First-principles data

B<sub>5</sub>N<sub>2</sub>PAs<sub>2</sub> [Cm, monoclinic] was studied in PET-OMat-S (machine-learned potential), where its lowest optical phonon at the zone centre (negative if imaginary) equals 145.4 cm⁻¹.
Within r2SCAN, Nb<sub>4</sub>Mo<sub>3</sub>Pt [Pmmm, orthorhombic] (+3% biaxial strain in the (001) plane) is found to have a lowest optical phonon at the zone centre (negative if imaginary) of 71.87 cm⁻¹.
RhAuAg<sub>4</sub> [Pmmm, orthorhombic] was studied in PBEsol, where its lowest optical phonon at the zone centre (negative if imaginary) equals 47.84 cm⁻¹.
Within MACE-MPA-0 (machine-learned potential), BaNbAuAs<sub>2</sub> [I-4m2, tetragonal] is found to have a lowest optical phonon at the zone centre (negative if imaginary) of 40.94 cm⁻¹.
Within r2SCAN, Ga6N4PAs [P3m1] is found to have a lowest optical phonon at the zone centre (negative if imaginary) of 50.34 cm⁻¹.
Be<sub>2</sub>Zn<sub>3</sub>CdSe<sub>2</sub>Te<sub>4</sub> [C2, monoclinic] (+1% uniaxial strain along [100]) was studied in PET-OMat-S (machine-learned potential), where its lowest optical phonon at the zone centre (negative if imaginary) equals 36.08 cm⁻¹.
Within r2SCAN, GaVO<sub>4</sub> [Fd-3m, cubic] is found to have a lowest optical phonon at the zone centre (negative if imaginary) of 117.4 cm⁻¹, a mean electronic relative permittivity of 4.397, a long-wavelength refractive index (mean over directions) of 2.097 and a birefringence (extraordinary less ordinary index) of 0.000.
Ge<sub>4</sub>S<sub>2</sub>SeTe [Cm, monoclinic] (at 2 GPa) was studied in PBEsol, where its lowest optical phonon at the zone centre (negative if imaginary) equals 58.32 cm⁻¹.